We ran HLE16 on Be2 Mg1 Te6 Zn3 in No. 156 and found that its m$_h$* (harmonic average over directions) is 0.465 mₑ.